Simulation summary

When Ag2ZnPt (space group No. 99) is calculated with r2SCAN+SOC, the cell volume V is 62.95 Å³ and the number of formula units Z is 1.
When TiW2Al2 (space group P4/mbm) is calculated with MACE-MPA-0 (machine-learned potential), the cell volume V is 153.1 Å³ and the number of formula units Z is 2.